Simulation summary

compound & space group & theory & result \\
\hline
orthorhombic Cs$_{2}$CdS$_{2}$ & Ibam, No. 72 & hybrid DFT (HSE06) & unit-cell volume (Z = 4) 709.8 Å³ \\
Bi3AsTe3 & R3m & HSE06+D3 & volume of the conventional unit cell (hexagonal axes) 638.4 Å³; number of atoms in the cell 21 \\
rhombohedral CaMgAsI & R$\bar{3}$m, No. 166 & r2SCAN+rVV10 & conventional cell volume (hexagonal axes, 24 atoms) 701.8 Å³ \\
monoclinic Sc$_{2}$IrNi$_{2}$Pt & C2/m, No. 12 & DFT (PBEsol) & cell volume 178.5 Å³; number of atoms in the cell 12 \\
trigonal In$_{2}$GaAs$_{3}$ & P3m1, No. 156 & DFT-LDA & unit cell volume 154.1 Å³; number of atoms in the cell 6; volume per atom 25.69 Å³ \\
SrEu2BiSb4 & I4/mcm & PBE+U & conventional cell volume 1041 Å³; number of atoms in the cell 32 \\
K2I3Br & C2/m & DFT (PBEsol) & volume of the unit cell 591.9 Å³; number of formula units Z 2 \\
rhombohedral BaHfSbBi & R3m, No. 160 & DFT (PBE) & unit cell volume (hexagonal axes) 402.7 Å³; number of formula units Z 3 \\
tetragonal K$_{2}$MnCl$_{4}$Br$_{2}$ & I4/mmm, No. 139 & DFT (PBEsol) & unit-cell volume (18 atoms) 470.1 Å³ \\
orthorhombic CoFe$_{4}$ & Fmmm, No. 69 & MEAM (force field) & cell volume V (20 atoms) 232.0 Å³; volume per atom 11.60 Å³ \\
hexagonal Zr$_{2}$CP & P6$_{3}$/mmc, No. 194 & DFT (r2SCAN) & cell volume V (Z = 2) 126.7 Å³ \\
Cs3RbTe4 & Pmc21 & r2SCAN+rVV10 & volume of the conventional unit cell 680.3 Å³; number of formula units Z 2 \\
tetragonal LaAuSb$_{2}$ & P4/nmm, No. 129 & vdW-DF2 & unit cell volume (8 atoms) 237.5 Å³; volume per atom 29.69 Å³ \\
NbMoS3 & P21/m & DFT (PBE) & volume of the conventional unit cell 173.3 Å³; number of atoms in the cell 10 \\
perovskite LuGaO3 & Pnma & DFT (r2SCAN) & unit cell volume 213.2 Å³; number of atoms in the cell 20; volume per atom 10.66 Å³ \\
antifluorite lithium telluride & - & DFT (PBE) & cell volume V 284.8 Å³; number of atoms in the cell 12; volume per atom 23.73 Å³ \\
WSnTe3Se & C2/m & optB88-vdW & cell volume V 783.7 Å³; number of formula units Z 4 \\
monoclinic Li$_{2}$CoAlO$_{4}$ & C2/m, No. 12 & DFT (PBEsol) & unit cell volume (16 atoms) 127.4 Å³; volume per atom 7.960 Å³ \\
NaCl-type gadolinium mononitride & - & DFT (PBE) & unit cell volume (Z = 4) 123.8 Å³ \\
spinel magnesium indium oxide & - & DFT (PBEsol) & cell volume V (56 atoms) 717.1 Å³ \\
celestine (strontium sulfate) & Pnma, No. 62 & LAK & unit cell volume (24 atoms) 309.4 Å³ \\
ScGaPAs & R3m & PET-OMAD-S (machine-learned potential) & conventional cell volume (hexagonal axes) 289.1 Å³; number of atoms in the cell 12 \\
orthorhombic V$_{5}$B$_{6}$ & Cmmm, No. 65 & DFT (r2SCAN) & volume of the conventional unit cell (Z = 2) 189.6 Å³; volume per atom 8.620 Å³ \\
tetragonal LaRhSi$_{3}$ & I4mm, No. 107 & DFT (PBEsol) & cell volume (Z = 2) 176.1 Å³ \\